{"formula": "VTiH3", "sg": "R3m", "xc": "r²SCAN", "volume [Å³ per atom]": 8}